r2SCAN+rVV10 run on amorphous Hf18Ti8Zr7.3O66.7 (remark: a learned potential made the glass) finished: density = 7.438 g/cm3, Young's modulus = 148.836 GPa, average cation coordination number = 6.420, average nearest-neighbor bond length = 2.086 Å, E_form = -3.615 eV/atom
PBEsol run on trigonal Ga6N5As (space group P31m) (remark: doubtful) finished: average high-frequency dielectric constant = 7.575, average κL at room temperature = 48.32 W/(m·K), κ_lat ⊥ c at room temperature = 46.47 W/(m·K), lattice thermal conductivity κL along c at room temperature = 52.02 W/(m·K), average lattice thermal conductivity of the isotopically pure crystal at room temperature = 50.87 W/(m·K), mean long-wavelength refractive index = 2.752
r2SCAN run on monoclinic ScGaAl2O6 (space group P21/m) finished: volume per atom = 10.6 Å³/atom
r2SCAN with HSE06 band edges run on monoclinic BaTi5O11 (space group P21/c), hydrogen interstitial defect (H_i), at the defect's most favorable μ limit (remark: further charges may be stable) finished: defect formation enthalpy with the Fermi energy at midgap = -0.35 eV
r2SCAN+rVV10 with HSE06 band edges run on LaInO3 (001)/CuInSe2 (110) heterojunction, lattice match 2 finished: VBO (LaInO3 − CuInSe2) = -1.80 eV, CBO (LaInO3 − CuInSe2) = 1.81 eV
r2SCAN run on orthorhombic Y3ZrP4 (space group Cmmm) finished: B0 = 103 GPa
PBEsol run on orthorhombic SrBiAs (space group Cmcm) finished: volume per atom = 29.5 Å³/atom
PBEsol run on tetragonal BaCaZnAu2 (space group I-4m2) finished: volume per atom = 25.4 Å³/atom
r2SCAN+rVV10 run on amorphous Si5Se95 (remark: a learned potential made the glass) finished: mean Z*_Se = -0.12 e, mean Z*_Si = 2.32 e
r2SCAN run on CuGa2SeS3 (space group P1) finished: resistivity × MFP, worst axis = 51.9 ×10⁻¹⁶ Ω m², current spin polarisation P = -76 %
HSE06 run on B19 TiPt (space group Pmma), +2% isotropic strain within the (001) plane finished: theoretical Eg = 0.00 eV
HSE06 run on zinc-blende GaAs finished: theoretical smallest direct gap = 1.36 eV, theoretical Eg (with SOC) = 1.24 eV, theoretical smallest same-k valence-to-conduction gap with SOC = 1.24 eV; vs expt.: band gap = 1.42 eV (298 K, direct), band gap = 1.43 eV (bulk)
r2SCAN run on Cs4Ag2PBi (space group Amm2), neutral Ag vacancy, 32-atom cell finished: max. displacement of host atoms = 0.193 Å
HSE06 run on tetragonal CoRuAu2 (space group I-4m2) finished: density of electronic states g(E) within roughly 0.2 eV on either side of the Fermi level = 0.344 states/eV per atom, spin polarization ratio near the Fermi energy = -46.09 %, G_VRH = 51.02 GPa, Hill Young's modulus EH = 138.8 GPa, elastic stiffness constant C11 = 196.5 GPa, elastic stiffness constant C12 = 143.9 GPa
r2SCAN run on orthorhombic In2SnTeO8 (space group Cmmm) finished: 2p-projected electron count per O site in the occupied bands = 5.0, band center ε_2p − E_VBM of occupied O states = -2.39 eV
r2SCAN run on Na2SrCeO4 (space group P2/m) finished: mean net atomic charge of Na from Bader analysis = 0.87 e, mean net atomic charge of Sr from Bader analysis = 1.54 e, mean net atomic charge of Ce from Bader analysis = 2.24 e, mean net atomic charge of O from Bader analysis = -1.38 e
r2SCAN+U shifted to the HSE06 gap run on monoclinic Li3Fe(CO3)(PO4) (space group P21/m) finished: E_onset (direct absorption, α = 1/μm) = 5.99 eV, theoretical absorption edge offset above Eg = 1.77 eV, direct absorption coefficient at 589 nm = 0.00 per μm, ideal solar conversion efficiency of a 0.5 micron thick PV cell without phonon-assisted absorption = 0.0 %
r2SCAN+rVV10 run on monoclinic AgCd5Cl12 (space group C2/m) finished: convex hull distance ΔE_hull = 12 meV per atom, E_coh = 2.70 eV/atom, density = 4.12 g/cm3
LDA run on tetragonal ZnSnBi2 (space group I-42d), (110) facet, 6.9-Å-thick slab finished: E_vac − EF = 4.61 eV
r2SCAN run on Ni2PtGa (space group P4/mmm) finished: volume dependence of the magnetic moment, ∂ln m/∂ln V = 1.15, bulk modulus = 211 GPa
r2SCAN run on tetragonal CoPaON (space group P4/mmm) finished: D(EF) = 0.55 per eV per atom
r2SCAN with HSE06 band edges run on T-YTaO4 (space group I41/a), N on O's site (remark: further charges may be stable) finished: zero-phonon line for electron capture in charge state 0 = 4.14 eV, relaxation energy for electron capture in charge state 0 = 1.34 eV, average phonon energy for electron capture in charge state 0 = 51 meV, Huang–Rhys factor (lower bound) for electron capture in the 0 charge state = 26.3, classical barrier for nonradiative electron capture in the 0 charge state = 1.45 eV, photoluminescence peak energy for radiative recombination of a conduction-band electron with the defect in charge state 0 = 2.79 eV
r2SCAN+U run on tetragonal NiCoRhO4 (space group P4122), for T = 300 K finished: phonon frequency below which 50% of the heat is carried for a grain size of 100 nm = 89 cm-1, phonon frequency below which 90% of the heat is carried for a grain size of 100 nm = 200 cm-1
PBEsol run on NaLaRuH6 (space group F-43m), +2.25% shear strain between [001] and [110] finished: static εr = 12.3